Computed values

Ta3O8 [Pmma] by DFT (PBEsol) → unit cell volume (Z = 4) 590.5 Å³
Cs2AgUBr6 [I4/m] by r²SCAN+rVV10 → unit cell volume (20 atoms) 723.6 Å³
Mn2FeNi3 [P4/mmm] by DFT-LDA (remark: doubtful) → conventional cell volume (6 atoms) 60.33 Å³
YCo3P2 [P6/mmm] by DFT (r2SCAN) → conventional cell volume (Z = 1) 78.60 Å³
Ti2AlN MAX phase by HISS → volume of the unit cell 102.0 Å³, number of formula units Z 2
Sr2WO5 [Pnma] by r²SCANh → unit cell volume (32 atoms) 435.2 Å³
HfGeO4 [Cmmm] by MACE-MPA-0 (machine-learned potential) → volume of the unit cell 134.3 Å³, number of atoms in the cell 12, volume per atom 11.20 Å³
C8H20NCl5 [P-42m] by r²SCAN+D4 → unit cell volume 358.7 Å³, number of formula units Z 1
fluorite-type praseodymium dihydride by optB88-vdW → volume of the conventional unit cell 170.9 Å³, number of formula units Z 4
Si2Se3 [R-3c] by r²SCAN+rVV10 → unit cell volume (hexagonal axes) 1576 Å³, number of formula units Z 12, volume per atom 26.27 Å³
ScGe3N5 [P21/m] by DFT (r2SCAN) → volume of the unit cell (Z = 2) 228.8 Å³
NaCdSb [Pnma] by r²SCAN+rVV10 → unit cell volume (Z = 4) 316.9 Å³
Li4Ca3Mn2N6 [C2/m] by DFT (r2SCAN) → volume of the unit cell 340.8 Å³, number of formula units Z 2
BeCdSi2Bi4 [I-4] by PET-OMat-S (machine-learned potential) → cell volume 503.7 Å³, number of formula units Z 2, volume per atom 31.48 Å³
Ba2In6BiSb [Amm2] by PET-OMat-S (machine-learned potential) (remark: doubtful: it relaxed to a cell whose proportions differ from the given one's by over 8%) → cell volume 683.3 Å³, number of atoms in the cell 20
La2Pt2InSnGe2 [Immm] by DFT (r2SCAN) → unit-cell volume 734.1 Å³, number of formula units Z 4